r2SCAN + SOC gives In2SnS [I-42d] (remark: The undoped crystal's own electrons and holes change the coefficient by 10 μV/K or more up to 10¹⁹ per cm³ at 300 K, up to 10²⁰ at 600 K and up to 10²⁰ at 900 K, and the second set's often at heavier doping and lower temperature too. Those values, of which some even have their sign reversed, hang on the gap, and on giving electrons and holes the same relaxation time. r2SCAN can close a real gap. HSE06 gives these bands a gap of 0.25 eV) an intrinsic electrical conductivity divided by the relaxation time at 300 K of 0.66 ×10¹⁸ per Ω m s, an intrinsic electrical conductivity divided by the relaxation time at 600 K of 1.8 ×10¹⁸ per Ω m s and an intrinsic electrical conductivity divided by the relaxation time at 900 K of 3.3 ×10¹⁸ per Ω m s.

r2SCAN + SOC gives ScNbPt2Sn2 [Pmn21] (remark: The undoped crystal's own electrons and holes change the coefficient by 10 μV/K or more up to 10¹⁸ per cm³ at 600 K and up to 10¹⁹ at 900 K, and the second set's often at heavier doping and lower temperature too. Those values, of which some even have their sign reversed, hang on the gap, and on giving electrons and holes the same relaxation time. HSE06 gives these bands a gap of 0.88 eV) an intrinsic electrical conductivity divided by the relaxation time at 300 K of 3.8e-05 ×10¹⁸ per Ω m s, an intrinsic electrical conductivity divided by the relaxation time at 600 K of 0.026 ×10¹⁸ per Ω m s and an intrinsic electrical conductivity divided by the relaxation time at 900 K of 0.28 ×10¹⁸ per Ω m s.

r2SCAN + SOC predicts that ordered Ba0.2Sr0.8Te [I4/mmm] has an intrinsic electrical conductivity divided by the relaxation time at 900 K of 0.00013 ×10¹⁸ per Ω m s.

r2SCAN + SOC predicts that 4H-Ge [P63/mmc] (remark: The undoped crystal's own electrons and holes change the coefficient by 10 μV/K or more up to 10¹⁸ per cm³ at 300 K, up to 10¹⁹ at 600 K and up to 10²⁰ at 900 K, and the second set's often at heavier doping and lower temperature too. Those values, of which some even have their sign reversed, hang on the gap, and on giving electrons and holes the same relaxation time. r2SCAN usually makes a gap too narrow) has an intrinsic electrical conductivity divided by the relaxation time at 300 K of 0.032 ×10¹⁸ per Ω m s, an intrinsic electrical conductivity divided by the relaxation time at 600 K of 0.54 ×10¹⁸ per Ω m s and an intrinsic electrical conductivity divided by the relaxation time at 900 K of 2.0 ×10¹⁸ per Ω m s.

r2SCAN + SOC gives BaAu2SiS4 [I222] an intrinsic electrical conductivity divided by the relaxation time at 600 K of 5e-05 ×10¹⁸ per Ω m s and an intrinsic electrical conductivity divided by the relaxation time at 900 K of 0.0035 ×10¹⁸ per Ω m s.

r2SCAN + SOC gives Zn2In2S5 [P63mc] (remark: The undoped crystal's own electrons and holes change the coefficient by 10 μV/K or more up to 10¹⁹ per cm³ at 600 K and up to 10¹⁹ at 900 K, and the second set's often at heavier doping and lower temperature too. Those values, of which some even have their sign reversed, hang on the gap, and on giving electrons and holes the same relaxation time. r2SCAN usually makes a gap too narrow. HSE06 gives these bands a gap of 0.85 eV) an intrinsic electrical conductivity divided by the relaxation time at 300 K of 0.0012 ×10¹⁸ per Ω m s, an intrinsic electrical conductivity divided by the relaxation time at 600 K of 0.11 ×10¹⁸ per Ω m s and an intrinsic electrical conductivity divided by the relaxation time at 900 K of 0.60 ×10¹⁸ per Ω m s.

r2SCAN + SOC gives Sr5CaTe6 [C2/m] an intrinsic electrical conductivity divided by the relaxation time at 900 K of 0.00010 ×10¹⁸ per Ω m s.

HSE06 + SOC predicts that CuAu-ordered GaSb0.5As0.5 [P-4m2] has an intrinsic σ/τ along the a axis at 300 K of 6.2e-05 ×10¹⁸ per Ω m s, an intrinsic σ/τ along the a axis at 600 K of 0.020 ×10¹⁸ per Ω m s, an intrinsic σ/τ along the a axis at 900 K of 0.20 ×10¹⁸ per Ω m s, an undoped electrical conductivity over relaxation time along the c axis at 300 K of 5.7e-05 ×10¹⁸ per Ω m s, an undoped electrical conductivity over relaxation time along the c axis at 600 K of 0.019 ×10¹⁸ per Ω m s and an undoped electrical conductivity over relaxation time along the c axis at 900 K of 0.19 ×10¹⁸ per Ω m s.

r2SCAN + SOC predicts that Ca3Ga2As4 [Pnnm] (remark: The undoped crystal's own electrons and holes change the coefficient by 10 μV/K or more up to 10¹⁸ per cm³ at 600 K and up to 10¹⁹ at 900 K, and the second set's often at heavier doping and lower temperature too. Those values, of which some even have their sign reversed, hang on the gap, and on giving electrons and holes the same relaxation time. r2SCAN usually makes a gap too narrow. HSE06 gives these bands a gap of 0.77 eV) has an intrinsic σ/τ along the a axis at 300 K of 3.3e-05 ×10¹⁸ per Ω m s, an intrinsic σ/τ along the a axis at 600 K of 0.012 ×10¹⁸ per Ω m s, an intrinsic σ/τ along the a axis at 900 K of 0.12 ×10¹⁸ per Ω m s, a b-axis electrical conductivity per relaxation time σ/τ of the undoped material at 300 K of 1.6e-05 ×10¹⁸ per Ω m s, a b-axis electrical conductivity per relaxation time σ/τ of the undoped material at 600 K of 0.0080 ×10¹⁸ per Ω m s and a b-axis electrical conductivity per relaxation time σ/τ of the undoped material at 900 K of 0.087 ×10¹⁸ per Ω m s.

r2SCAN + SOC gives Tb2MgGe2 [P4/mbm] (remark: The undoped crystal's own electrons and holes change the coefficient by 10 μV/K or more up to 10²¹ per cm³ at 300 K, up to 10²¹ at 600 K and up to 10²¹ at 900 K, and the second set's often at heavier doping and lower temperature too. Those values hang on the overlap, and on giving electrons and holes the same relaxation time. r2SCAN can close a real gap. In the DFT code and without spin-orbit coupling, HSE06 gives these bands no gap) an intrinsic σ/τ along the a axis at 300 K of 110 ×10¹⁸ per Ω m s, an intrinsic σ/τ along the a axis at 600 K of 110 ×10¹⁸ per Ω m s, an intrinsic σ/τ along the a axis at 900 K of 110 ×10¹⁸ per Ω m s, an undoped electrical conductivity over relaxation time along the c axis at 300 K of 210 ×10¹⁸ per Ω m s, an undoped electrical conductivity over relaxation time along the c axis at 600 K of 210 ×10¹⁸ per Ω m s and an undoped electrical conductivity over relaxation time along the c axis at 900 K of 210 ×10¹⁸ per Ω m s.

r2SCAN + SOC predicts that ordered In0.2Al0.8Sb [Imm2] has an intrinsic σ/τ along the a axis at 600 K of 0.00011 ×10¹⁸ per Ω m s, an intrinsic σ/τ along the a axis at 900 K of 0.010 ×10¹⁸ per Ω m s, a b-axis electrical conductivity per relaxation time σ/τ of the undoped material at 600 K of 6.5e-05 ×10¹⁸ per Ω m s, a b-axis electrical conductivity per relaxation time σ/τ of the undoped material at 900 K of 0.0060 ×10¹⁸ per Ω m s, an undoped electrical conductivity over relaxation time along the c axis at 600 K of 8.6e-05 ×10¹⁸ per Ω m s and an undoped electrical conductivity over relaxation time along the c axis at 900 K of 0.0078 ×10¹⁸ per Ω m s.

HSE06 + SOC predicts that Bi4SiSe7 [P-3m1] has an intrinsic electrical conductivity divided by the relaxation time at 300 K of 0.011 ×10¹⁸ per Ω m s, an intrinsic electrical conductivity divided by the relaxation time at 600 K of 0.41 ×10¹⁸ per Ω m s and an intrinsic electrical conductivity divided by the relaxation time at 900 K of 1.5 ×10¹⁸ per Ω m s.

r2SCAN + SOC predicts that CsAu3Se2 [P-3m1] has an intrinsic electrical conductivity divided by the relaxation time at 900 K of 9.8e-05 ×10¹⁸ per Ω m s.

r2SCAN + SOC predicts that Mg2C3 [C2/m] has a ratio of electrical conductivity to relaxation time along the highest-conductivity axis at 900 K without doping of 0.00016 ×10¹⁸ per Ω m s, a σ/τ (no doping, second principal direction, T = 900 K) of 5.6e-05 ×10¹⁸ per Ω m s and an intrinsic conductivity per relaxation time σ/τ at 900 K along the least conductive axis of 5.6e-05 ×10¹⁸ per Ω m s.

r2SCAN + SOC gives WTe2 [P-6m2] (remark: The undoped crystal's own electrons and holes change the coefficient by 10 μV/K or more up to 10¹⁹ per cm³ at 900 K, and the second set's often at heavier doping and lower temperature too. Those values hang on the gap, and on giving electrons and holes the same relaxation time. r2SCAN usually makes a gap too narrow. HSE06 gives these bands a gap of 0.97 eV) an intrinsic electrical conductivity divided by the relaxation time at 600 K of 0.0048 ×10¹⁸ per Ω m s and an intrinsic electrical conductivity divided by the relaxation time at 900 K of 0.11 ×10¹⁸ per Ω m s.

r2SCAN + SOC predicts that pyrargyrite Ag3SbS3 [R3c] (remark: The undoped crystal's own electrons and holes change the coefficient by 10 μV/K or more up to 10¹⁸ per cm³ at 900 K, and the second set's often at heavier doping and lower temperature too. Those values hang on the gap, and on giving electrons and holes the same relaxation time. r2SCAN usually makes a gap too narrow. HSE06 gives these bands a gap of 1.44 eV) has an intrinsic σ/τ along the a axis at 600 K of 0.00062 ×10¹⁸ per Ω m s, an intrinsic σ/τ along the a axis at 900 K of 0.024 ×10¹⁸ per Ω m s, an undoped electrical conductivity over relaxation time along the c axis at 600 K of 0.00050 ×10¹⁸ per Ω m s and an undoped electrical conductivity over relaxation time along the c axis at 900 K of 0.020 ×10¹⁸ per Ω m s.